rhombohedral Rh2ZnB (R3m) by r2SCAN meta-GGA -> avg. Bader charge (Rh) -0.28 e, avg. Bader charge (Zn) 0.36 e, avg. Bader charge (B) 0.20 e